- Mg3ZnTe4 (I-42m), (110) surface: r2SCAN+rVV10 surface energy σ 0.5 J/m^2
- Tl2PdAs4Se6S2 (P-1), (011) surface: r2SCAN+rVV10 surface energy σ 0.2 J/m^2
- AuInMg2Te4(110) surface (I-42m): r2SCAN+rVV10 surface energy σ 0.4 J/m^2
- CuTe3ZnZr(10-1) surface (C2/m): r2SCAN+rVV10 surface energy σ 0.4 J/m^2
- Ga3PdRh2Sc3(10-10) surface (P-62m), thickness t = 18.6 Å: PBEsol surface energy σ 1.9 J/m^2
- O9Ti4V2(10-14) surface (P-3c1): r2SCAN surface energy σ 1.5 J/m^2
- CuGeTm(0001) surface (P6_3/mmc), terminated by a half layer of Tm, with CuGe beneath: r2SCAN surface energy σ 1.6 J/m^2
- Be12Se15Zn4(100) surface (I-43m): r2SCAN+rVV10 surface energy σ 1.0 J/m^2